Calculated properties

G0W0@HSE06 gives InBa4SbO8 in Cmmm a lowest direct HSE06+G0W0 bandgap of 5.17 eV and a minimum direct gap minus fundamental gap (G0W0 on HSE06) of 0.14 eV.